formula & space group & system & theory & remark & result \\
\hline
C$_{32}$H$_{32}$N$_2$O$_4$S$_4$ & P$\bar{1}$ & - & HSE06 hybrid DFT & - & calculated least direct gap 1.85 eV; calculated band gap with spin-orbit coupling 1.82 eV \\
C$_{20}$H$_{12}$N$_2$O$_2$ & P$\bar{1}$ & - & HSE06 hybrid DFT & - & calculated least direct gap 2.02 eV; calculated band gap with spin-orbit coupling 1.99 eV \\
Na3LaNp2Te6 & C2/m & - & r²SCAN+rVV10 & - & calculated least direct gap 1.11 eV \\
NpLiS$_2$ & I4$_1$/amd & - & HSE06 hybrid DFT & - & calculated least direct gap 0.98 eV \\
Cu$_3$AsS$_{3.583}$Se$_{0.417}$ & I$\bar{4}$2m & random mixed crystal & HSE06 hybrid DFT & - & calculated least direct gap 0.76 eV \\
Sr$_4$ON$_2$ & Cmc2$_1$ & - & r²SCAN+rVV10 & - & calculated least direct gap 1.24 eV \\
lanthanum calcium oxyborate (Ca$_4$LaO(BO$_3$)$_3$) & Cm & - & HSE06 hybrid DFT & - & calculated least direct gap 6.06 eV \\
MoWMgN$_4$ & R3m & - & HSE06 hybrid DFT & - & calculated least direct gap 2.15 eV \\
Cd4TeS3 & P-43m & - & HSE06 hybrid DFT & - & calculated least direct gap 1.61 eV; calculated band gap with spin-orbit coupling 1.47 eV \\
barium iron niobate (Ba$_2$FeNbO$_6$) & P$\bar{3}$m1 & - & HSE06 hybrid DFT & - & calculated least direct gap 3.07 eV \\
Tb$_2$SmPmN$_4$ & P2/m & - & HSE06 hybrid DFT & 4f levels left out & calculated least direct gap 0.69 eV \\
cubic double perovskite Sr2MnWO6 & Fm-3m & - & r²SCAN+U & - & calculated least direct gap 1.90 eV; calculated band gap with spin-orbit coupling 1.88 eV \\
spinel CdAl2O4 & Fd-3m & - & HSE06 hybrid DFT & - & calculated least direct gap 4.49 eV; calculated band gap with spin-orbit coupling 4.49 eV \\
hexagonal SrHfSi₃O₉ & P-6c2, hexagonal & - & HSE06 hybrid DFT & - & calculated least direct gap 6.73 eV; calculated band gap with spin-orbit coupling 6.54 eV; calculated least direct gap with spin-orbit coupling 6.73 eV \\
Zn$_3$Fe$_3$As$_4$O$_{16}$ & P2$_1$/c & - & HSE06 hybrid DFT & - & calculated least direct gap 2.38 eV \\
Li2Fe(CO3)2 & P21/c & - & HSE06 hybrid DFT & - & calculated least direct gap 4.27 eV \\